Computed values

Within r2SCAN+U, monoclinic hexavanadium tridecaoxide (#12) is found to have a unit cell volume (38 atoms) of 434.7 Å³.

Within MS-B86bl, cubic beryllium oxide (#216) is found to have a volume of the conventional unit cell (8 atoms) of 56.25 Å³.

NbTa2Mo (F-43m) was studied in HSE06 hybrid DFT, where its unit cell volume equals 275.3 Å³ and its number of formula units Z equals 4.

Ba2CaH6 (P-3m1) was studied in DFT (PBEsol), where its volume of the unit cell (9 atoms) equals 138.5 Å³ and its volume per atom equals 15.38 Å³.

KLi2Sb (R-3m) was studied in r2SCANh, where its unit cell volume (hexagonal axes) equals 334.9 Å³, its number of atoms in the cell equals 12 and its volume per atom equals 27.91 Å³.

cubic ordered K0.875Li0.125Si (#205) was studied in r2SCAN meta-GGA, where its unit cell volume equals 1953 Å³, its number of atoms in the cell equals 64 and its volume per atom equals 30.51 Å³.

Within HISS, rhombohedral Sc2In2S (#166) is found to have a unit cell volume (hexagonal axes, 15 atoms) of 335.4 Å³.

tetragonal BaCuGe3 (#107) was studied in r2SCAN+SOC, where its cell volume equals 211.8 Å³ and its number of formula units Z equals 2.

orthorhombic silver indium selenide (#31) was studied in DFT (PBEsol), where its cell volume equals 220.2 Å³, its number of formula units Z equals 2 and its volume per atom equals 27.53 Å³.

Within DFT-LDA, NaCl-type calcium selenide is found to have a volume of the unit cell (Z = 4) of 195.4 Å³.

orthorhombic PuPd (#62) was studied in DFT (PBEsol), where its volume of the conventional unit cell (Z = 4) equals 173.7 Å³.

Within DFT (PBEsol), Cs3LaLu2S6 (Cm) is found to have a unit cell volume of 680.2 Å³ and a number of formula units Z of 2.

rhombohedral CoTcO3 (#148) was studied in r2SCAN+U, where its volume of the conventional unit cell (hexagonal axes, 30 atoms) equals 324.3 Å³ and its volume per atom equals 10.81 Å³.

Ti4GePN2 (P-6m2) was studied in WC, where its unit cell volume equals 97.99 Å³ and its number of formula units Z equals 1.

Within DFT (PBEsol), orthorhombic Cu2PtAl3 (#65) is found to have a unit-cell volume of 162.1 Å³ and a number of atoms in the cell of 12.

Within rVV10, tetragonal carbon disulfide (#136) is found to have a unit cell volume of 154.7 Å³ and a number of formula units Z of 2.

Ca6ZrO8 (Fm-3m) was studied in r2SCAN meta-GGA, where its conventional cell volume equals 868.8 Å³ and its number of atoms in the cell equals 60.

Within HSE06 hybrid DFT, trigonal Mg5ZnS2Te4 (#156) is found to have a unit-cell volume (Z = 1) of 348.6 Å³.

SnSSe (P-3m1) was studied in rVV10, where its volume of the conventional unit cell equals 152.0 Å³, its number of atoms in the cell equals 6 and its volume per atom equals 25.33 Å³.

Within DFT (PBEsol), monoclinic CoNiRhSe4 (#8) is found to have a unit cell volume (Z = 2) of 228.5 Å³.

Within SevenNet-l3i5 (machine-learned potential), monoclinic Sr2RuSnO6 (#12) is found to have a unit cell volume of 265.4 Å³ and a number of formula units Z of 2.

Within PET-OMAD-S (machine-learned potential), orthorhombic SrCaGe (#62) is found to have a unit cell volume of 354.0 Å³ and a number of formula units Z of 4.

tetragonal Hf2MoCd (#123) was studied in DFT (PBEsol), where its unit cell volume equals 76.84 Å³ and its number of atoms in the cell equals 4.

tetragonal ordered In0.25Al0.75P (#139) was studied in DFT (PBEsol), where its unit cell volume equals 274.7 Å³ and its number of atoms in the cell equals 16.

Within PBE+D3(BJ), orthorhombic arsenic (#64) is found to have a volume of the unit cell (8 atoms) of 173.8 Å³.

Within r2SCAN meta-GGA, tetragonal Cs2GeCl5Br (#107) is found to have a conventional cell volume (18 atoms) of 568.0 Å³ and a volume per atom of 31.55 Å³.

orthorhombic In3NbO7 (#20) was studied in DFT (PBEsol), where its cell volume V (Z = 4) equals 550.8 Å³ and its volume per atom equals 12.52 Å³.

Within r2SCAN meta-GGA, α-zinc chloride is found to have a volume of the unit cell (12 atoms) of 309.6 Å³.

Within r2SCAN meta-GGA, hexagonal TiCr4B10 (#187) is found to have a unit cell volume of 119.1 Å³ and a number of atoms in the cell of 15.

SnReS2Se2 (C2/m) was studied in rVV10 (remark: doubtful: it relaxed to a cell whose proportions differ from the given one's by over 8%), where its conventional cell volume (Z = 2) equals 280.0 Å³.

La4Al3Ga (C2/m) was studied in DFT (PBEsol), where its volume of the conventional unit cell equals 402.1 Å³, its number of formula units Z equals 2 and its volume per atom equals 25.13 Å³.

Within r2SCAN+rVV10, triclinic Ge5As5P16 (#2) is found to have a volume of the conventional unit cell (52 atoms) of 1152 Å³.